Computed values

MgHg$_{2}$S$_{3}$ (space group Cm, monoclinic) (Cm-ordered) was studied in r2SCAN meta-GGA, where its cell volume per atom equals 24.9 Å³ per atom.
Rb$_{3}$PaPu$_{2}$Se$_{6}$ (space group C2/m, monoclinic) was studied in r2SCAN+rVV10, where its minimum Pa–Se interatomic distance equals 2.90 Å, its minimum Pu–Se interatomic distance equals 2.98 Å and its minimum Rb–Se interatomic distance equals 3.41 Å.
Within HSE06 hybrid DFT, RbPrSe$_{2}$ (space group R-3m, rhombohedral) (remark: 4f levels left out) is found to have a computed band gap of 2.65 eV.
Within r2SCAN meta-GGA, HfTiCSi (space group Pm) (+3% biaxial strain in the (100) plane) is found to have an electronic DOS in a window of about ±0.2 eV centered on the Fermi energy of 0.387 states/eV per atom, a total energy per atom referenced to zero strain of 24.14 meV/atom and an avg. in-plane stress (+ = tension) of 8.526 GPa.
Beryllium replacing aluminum paired with titanium replacing aluminum (Be$_\text{Al}$–Ti$_\text{Al}$) in 2H-AlN was studied in HSE06 hybrid DFT, where its total magnetic moment in charge state +1 equals 1 Bohr magnetons, its total magnetic moment in charge state 0 equals 0 Bohr magnetons, its total magnetic moment in charge state -1 equals 1 Bohr magnetons and its total magnetic moment in charge state -2 equals 2 Bohr magnetons.
Within PET-OMat-S (machine-learned potential), TiAlAg$_{2}$ (space group Cmcm, orthorhombic) is found to have an elastic Debye temperature θ$_{D}$ of 311.2 K.
Within r2SCAN meta-GGA, Ti$_{2}$AuZn (space group Pmmm, orthorhombic) is found to have an interband ε$_{2}$ at 0.5 eV of 64, an interband ε$_{2}$ at 0.75 eV of 42, an interband ε$_{2}$ at 1 eV of 29, an interband ε$_{2}$ at 1.25 eV of 25, an interband ε$_{2}$ at 1.5 eV of 20 and an interband ε$_{2}$ at 2 eV of 15.
Within r2SCAN meta-GGA, TiPdAg (space group P4/nmm, tetragonal) is found to have an unscreened Drude plasma energy of 3.78 eV, a minimum principal-axis bare plasma energy ħω_p,min of 2.85 eV, a lowest bulk plasmon energy of 9.28 eV, a −ε$_{1}$/ε$_{2}$ at 633 nm of 0.24, an absorptance averaged over the solar spectrum in the opaque limit of 37 % and a visible light transmittance of a 10 nm film of 18 %.
Within HSE06 fit to orders, Monte Carlo, ScOsO$_{4}$ (space group I4$_{1}$md, tetragonal) (transition: Néel) is found to have a Néel temperature from HSE06 energy mapping of 283 K.
ZnBeTe2 (space group I-42d) (elements: metals) was studied in r2SCAN+rVV10, where its lowest antisite pair formation energy equals 0.13 eV.
Sc2TiAlC (space group P4/mmm) was studied in r2SCAN meta-GGA, where its shear modulus G equals 100 GPa, its modulus of elasticity equals 236 GPa, its transverse contraction ratio equals 0.18, its crystallographic density D$_{x}$ equals 3.48 g/cm³, its bulk modulus B equals 121 GPa and its universal anisotropy factor A$_{U}$ equals 0.10.
Within SevenNet-0 (machine-learned potential), Hf4SnGe (space group P4/mcc) is found to have an E$_{f}$ of -0.45 eV/atom.
MgGa$_{2}$SnN$_{4}$ (space group I-42m, tetragonal) was studied in r2SCAN + spin-orbit coupling, where its undoped thermopower S at 900 K with relaxation time inversely proportional to the DOS equals -876 μV/K.
Within r2SCAN+rVV10, La$_{6}$P$_{2}$Se$_{3}$S (space group C2/m, monoclinic) is found to have a worst-axis resistivity scaling figure of merit ρ$_{0}$ × λ of 26.0 ×10⁻¹⁶ Ω m².
Cmcm SnSe(010) on R-3m KLaS2(10-14) was studied in r2SCAN+rVV10 with HSE06 band edges, where its valence band offset (SnSe relative to KLaS$_{2}$) equals 1.86 eV and its conduction band offset (SnSe relative to KLaS$_{2}$) equals -1.09 eV.
Y$_{3}$AsBi$_{2}$ (space group P-3m1, trigonal) (with the lattice vectors of Y$_{3}$PBi$_{2}$) was studied in HSE06 hybrid DFT, where its lowest Γ-point phonon frequency excluding acoustic modes (imaginary reported as negative) equals 74.48 1/cm.
Within r2SCAN meta-GGA, Sc5Mg2Co2Pd (space group P4/mbm) is found to have a Sc 3d orbital occupancy per atom of 2.0, a DOS-weighted average of E − E$_{F}$ over occupied Sc 3d states of -1.53 eV, a Co 3d orbital occupancy per atom of 8.0, a DOS-weighted average of E − E$_{F}$ over occupied Co 3d states of -1.70 eV, a Pd 4d orbital occupancy per atom of 9.3 and a DOS-weighted average of E − E$_{F}$ over occupied Pd 4d states of -3.55 eV.
N-type conduction in MgCuP (space group Pnma, orthorhombic) was studied in HSE06 + spin-orbit coupling, where its Seebeck coefficient at 900 K and a carrier concentration of 1e+18 cm⁻³ equals -89 μV/K, its Seebeck coefficient at 900 K and a carrier concentration of 1e+19 cm⁻³ equals -286 μV/K and its Seebeck coefficient at 900 K and a carrier concentration of 1e+20 cm⁻³ equals -165 μV/K.
Selenium replacing antimony (Se$_\text{Sb}$) in half-Heusler ScNiSb was studied in DD-RSH-CAM, where its (1+/0) thermodynamic transition level above the valence band edge equals 0.08 eV and its donor ionization energy (1+/0) equals 0.03 eV.
Within HSE06 hybrid DFT, Cs$_{2}$ZnSiTe$_{4}$ (space group I-42m, tetragonal) (remark: without LO-TO splitting) is found to have a top zone-centre optical mode of 367 1/cm.
Tl3AlCl6 (space group #36) was studied in r2SCAN+rVV10, where its energy above the hull (EAH) equals 46 meV/atom, its cohesive energy of the solid equals 3.33 eV/atom, its crystallographic density D$_{x}$ equals 4.40 g/cm³ and its energy of formation including the spin-orbit interaction equals -1.410 eV/atom.
the tetragonal Rb$_{2}$CaH$_{4}$(001)/tetragonal CuGaS$_{2}$(110) interface was studied in r2SCAN+rVV10 with HSE06 band edges, where its valence band offset (Rb$_{2}$CaH$_{4}$ relative to CuGaS$_{2}$) equals -0.147 eV and its conduction band offset (Rb$_{2}$CaH$_{4}$ relative to CuGaS$_{2}$) equals 2.10 eV.
Within r2SCAN meta-GGA, BaPt2Al5 (space group Immm) is found to have a density of states at the Fermi level with spin-orbit coupling of 0.29 per eV per atom.
Hf$_{4}$SnS$_{7}$Se$_{3}$ (space group P3m1, trigonal) was studied in r2SCAN+D3(BJ), where its effective mass of electrons equals 0.50 m_0.